1. Sr2PtIn2 intermetallic (C2/m, no. 12): r2SCAN (remark: metallic, and in good metals electrons carry most of the heat) K/G 2.52, longitudinal wave speed cL 3.13 km/s, speed of sound (transverse waves) 1.59 km/s, vm 1.79 km/s, characteristic Debye temperature Θ 172 K, minimal lattice thermal conductivity (k_min) 0.37 W m⁻¹ K⁻¹
2. calcium silver hafnium fluoride Ca3AgHf3F20 (P6_3/m, no. 176): r2SCAN formation enthalpy -3.84 eV/atom
3. copper(II) hexafluorozirconate (CuZrF6) (C2/m, no. 12): r2SCAN electron effective mass 37.00 m_0
4. HfSnO4 (I-4m2): r²SCAN shifted to the HSE06 gap n∞ 1.89, optical dielectric constant 3.57, refractive index at a wavelength of 589 nm 1.92, long-wavelength birefringence 0.019, Δn at 589 nm 0.019, constringence 42
5. Sr3SiO (Pnma), B on Si's site, in the growth that favours it most: r²SCAN+rVV10 with HSE06 band edges formation energy E_f of the defect with charge +1 for a Fermi level at the top of the valence band 2.41 eV, formation energy E_f of the defect with charge 0 for a Fermi level at the top of the valence band 2.46 eV, formation energy E_f of the defect with charge -1 for a Fermi level at the top of the valence band 2.83 eV
6. yttrium gallium iodide YGaI (P-3m1, no. 164), electrons: HSE06 with spin–orbit coupling Seebeck coefficient (1e+18 cm⁻³ doping, 300 K) -62 uV/K, Seebeck coefficient (1e+19 cm⁻³ doping, 300 K) -62 uV/K, Seebeck coefficient (1e+20 cm⁻³ doping, 300 K) -60 uV/K, Seebeck coefficient (1e+21 cm⁻³ doping, 300 K) -26 uV/K
7. YMn6Ga6 intermetallic (Imm2, no. 44): r2SCAN formation enthalpy -0.31 eV/atom
8. NbAgCoNi3 intermetallic (R3m, no. 160): RPA@PBEsol (remark: doubtful: it includes the strain energy of another functional's geometry) formation enthalpy -0.07 eV/atom
9. FeO(SO4) (C2/c, no. 15): r²SCAN+U energy separation to the next valence band of the same spin 0.00 eV
10. Sn4SeS3 (Pm, no. 6), holes: r²SCAN with spin–orbit coupling (remark: The undoped crystal's own electrons and holes change the coefficient by 10 μV/K or more up to 10¹⁸ per cm³ at 900 K, and the second set's often at heavier doping and lower temperature too. Those values hang on the gap, and on giving electrons and holes the same relaxation time. r2SCAN usually makes a gap too narrow. HSE06 gives these bands a gap of 0.99 eV) Seebeck coefficient (1e+18 cm⁻³ doping, 300 K) 496 uV/K, Seebeck coefficient (1e+19 cm⁻³ doping, 300 K) 297 uV/K, Seebeck coefficient (1e+20 cm⁻³ doping, 300 K) 99 uV/K, Seebeck coefficient (1e+21 cm⁻³ doping, 300 K) 35 uV/K
11. W3VMn8 (P3m1), +2.4% biaxial strain in the (0001) plane: TASK mean density of states in a window of roughly ±0.4 eV centred on EF 1.265 states/eV per atom
12. beta-B2O3 (Cmc21), (010) surface: r2SCAN surface IP 8.26 eV
13. potassium barium uranium telluride K3Ba2UTe6 (C2/m, no. 12): r²SCAN+rVV10 shifted to the HSE06 gap calculated absorption onset relative to the band gap 0.07 eV, absorption threshold for vertical transitions at α = 10 μm⁻¹ 1.76 eV, absorption coefficient at 589 nm from direct transitions 11 per μm, ideal solar conversion efficiency of a 0.5 micron thick PV cell without phonon-assisted absorption 31.1 %
14. Mg2PSe (Cmmm, no. 65): r2SCAN elastic constant C44 42.6 GPa, elastic constant C55 22.5 GPa, elastic constant C66 24.5 GPa
15. barium palladium phosphide BaPd2P2 (P4/mmm, no. 123): r2SCAN temperature coefficient of resistance (TCR) at room temperature 0.37 % per K, specific electrical resistance at 77 K 2.8 μΩ-cm, 8 nm wire resistivity at room temperature along the best of three axes 28 μΩ-cm, current-weighted carrier mean free path ℓ (300 K) 13 nm, Drude relaxation time at room temperature 14 fs, electron thermal conductivity ke at room temperature (WF law) 42 W m⁻¹ K⁻¹
16. a-Si0.87Al0.13O0.578N0.904: r²SCAN+rVV10 (remark: a learned potential made the glass; this method failed its lab check; its conductivities tend to be low) κ at room temperature in the Allen-Feldman model 1.28 W m⁻¹ K⁻¹, thermal diffusivity α at room temperature 0.622 mm²/s